DFT results

formula & space group & method & total magnetic moment per formula unit [μB] \\
\hline
HgPdTeO$_{6}$ & P-31c, trigonal & r2SCAN+rVV10 & 0.00 \\